Simulation summary

palladium gallium phosphide (Pd8Ga2P) (P4/mmm) by r2SCAN meta-GGA → bulk modulus B 179 GPa
potassium iron oxide (K3FeO3) (C2/m) by r2SCANh → theoretical energy gap 3.3 eV
barium calcium oxide (Ba2CaO3) (P-3m1) by r2SCAN0 → theoretical Eg^dir 4.794 eV
Bi2Se2S (R3m), S_{i} by r2SCAN+rVV10 with HSE06 band edges → (3+/4+) defect level above the top of the valence band 0.23 eV, (3+/4+) defect level below the bottom of the conduction band 0.88 eV
magnesium palladium telluride (MgPd5Te2) (I4/mmm) by DFT (PBEsol) → D_calc 8.80 g cm⁻³, formation energy with respect to competing phases 36 meV/atom, total density of states (TDOS) at EF 0.63 per eV per atom
NiMn3Cr2P6O24 (P1) by r2SCAN+U → C11 221 GPa, C12 113 GPa, C13 111 GPa, C22 236 GPa, C23 122 GPa, C33 233 GPa
ZrRhSb (F-43m) by r2SCAN meta-GGA → atomic volume 21 Å³ per atom
Mg6AuZn2 (P-3m1) by r2SCAN meta-GGA → N(EF) 0.28 per eV per atom